Computed values

According to r²SCAN+D4, rhombohedral SrCaNCl [R-3m] has a volume of the conventional unit cell (hexagonal axes) of 497.4 Å³ and a number of formula units Z of 6.